* Zn6Hg2SeSTe6 [Cm]: SevenNet-l3i5 (machine-learned potential) unit cell volume 938.2 Å³, number of formula units Z 2, volume per atom 29.32 Å³
* TaWMo$_2$S$_8$ [Cm, No. 8]: r²SCAN+D3(BJ) unit cell volume 437.2 Å³, number of formula units Z 2, volume per atom 18.22 Å³
* GaBr$_3$ [P2$_1$/c, No. 14]: SCAN unit cell volume 541.4 Å³, number of formula units Z 4, volume per atom 33.84 Å³
* Cu2Te5I2 [P-3m1]: r²SCAN+rVV10 unit cell volume 284.0 Å³, number of formula units Z 1, volume per atom 31.56 Å³